{"formula": "La2O3", "sg": "R-3c", "case": "electrons", "xc": "HSE06+SOC", "maximum PF/τ at room temperature with a Seebeck coefficient of at least 100 μV/K in magnitude [×10¹⁰ W/(m K² s)]": 3.1, "maximum PF/τ at 600 K with a Seebeck coefficient of at least 100 μV/K in magnitude [×10¹⁰ W/(m K² s)]": 8.9}